With r2SCAN, from the optical spectrum, we obtain for K2MgSb (space group Cmcm, #63) a plasma energy of the free electrons of 1.83 eV.
Calculations on TiTa6Mo5 (space group Cmmm, #65) with r2SCAN+rVV10, from the optical spectrum yield a plasma energy of the free electrons of 5.70 eV.